Simulation summary

BaAu4 [I4/mmm] by r²SCAN → Ba 5p orbital occupancy per atom 6.0, E_F-referenced center of mass of the occupied Ba 5p partial DOS -13.72 eV, Au 5d orbital occupancy per atom 9.8, E_F-referenced center of mass of the occupied Au 5d partial DOS -4.14 eV
lizardite-2H1 (Mg3Si2O5(OH)4) by r2SCAN+rVV10 → energy above the ground-state hull 0.0 meV per atom, cohesive energy of the solid 5.24 eV/atom, theoretical density 2.62 g/cm^3 [experimental value: density = 2560 kg/m³ (antigorite)]
La2Rh2In3 [C2/m] by r²SCAN → ε_2 at 0.5 eV excluding the intraband (Drude) term 62, ε_2 at 0.75 eV excluding the intraband (Drude) term 44, ε_2 at 1 eV excluding the intraband (Drude) term 25, ε_2 at 1.25 eV excluding the intraband (Drude) term 21, ε_2 at 1.5 eV excluding the intraband (Drude) term 19, ε_2 at 2 eV excluding the intraband (Drude) term 19
Si7C [P-4m2] by Tersoff (force field) → atomic volume 17.1 Å^3/atom
dibismuth trisulfate [C2/c] by r2SCAN shifted to the HSE06 gap + spin-orbit coupling → n(0) 1.79, electronic dielectric constant 3.20, optical constant n at 589 nm 1.83, long-wavelength refractive-index anisotropy 0.024, birefringence at 589 nm 0.027, Abbe number V_d 30
YCu4Al8Si [I4/mmm] by r²SCAN → EFG V_zz (Y) 5.04 ×10²¹ V/m², η_Q(Y) 0.00, EFG V_zz (Si) -1.94 ×10²¹ V/m², η_Q(Si) 0.00
Ti2CdN [C2/m] by r²SCAN → formation energy with respect to competing phases 6 meV per atom, total density of states (TDOS) at E_F 0.37 per eV per atom
Zn3Ga2Se6 [R3] by r²SCAN → electron polaron coupling constant α 0.487, electron-polaron binding energy E_b 14 meV, electron polaron effective mass 0.19 m₀, valence-band Fröhlich constant 1.29, hole polaron binding energy 36 meV, hole effective mass including the polaron correction 1.2 m₀
Y2GaS [Cmcm] by Boltzmann equation in r2SCAN+rVV10 (remark: without scattering by electrons; metallic, and in good metals electrons carry most of the heat; the lattice part leaves out scattering by electrons, so may be too high) → anisotropy factor κ_lat(max)/κ_lat(min) at room temperature from the BTE with the r2SCAN meta-GGA 2.48, κ_lat along the lowest-conductivity axis (T = 300 K, BTE, r²SCAN) 6.67 W m⁻¹ K⁻¹, isotropic average of the lattice thermal conductivity tensor at room temperature (Boltzmann transport, r2SCAN meta-GGA) 12.23 W m⁻¹ K⁻¹, direction-averaged lattice thermal conductivity κ_L for 20 nm grains at room temperature from dispersion-corrected r2SCAN 3.906 W m⁻¹ K⁻¹
Sc6Ga2C [Fm-3m] by r²SCAN → average net Bader charge per Sc atom 1.32 e, average net Bader charge per Ga atom -2.39 e, average net Bader charge per C atom -2.42 e
Mg3Ta5Si4N14 [P3m1] by r²SCAN (remark: the magnetic order is undecided) → magnetization M 0.14 μB per atom
KPdH [Cmcm], (100)-oriented surface, 5.4 Å slab by r2SCAN+SOC (remark: doubtful: it includes the strain energy of another functional's geometry) → γ_surf 0.31 J m⁻²
Ga4NPAs2 [P-4m2] by TASK → 50th-percentile optical transition energy 5.457 eV
Tl2AlPu3O12 [C2/m] by r2SCAN shifted to the HSE06 gap → RI at 589 nm (along c) 2.31, index of refraction for 589 nm light polarized perpendicular to the bc-plane 2.39, real part of the refractive index for E ∥ b at 589 nm 2.73
Tm6Ni13Zn3 [R-3m] by r²SCAN → E_f -0.30 eV/atom
alpha-Al2O3 [R-3c], Ti on Al's site next to Y on Al's site by PBE0 → ε(1+/2+) − E_v 0.51 eV, ε(0/1+) − E_v 4.56 eV, ε(1−/0) − E_v 6.42 eV, ε(2−/1−) − E_v 8.38 eV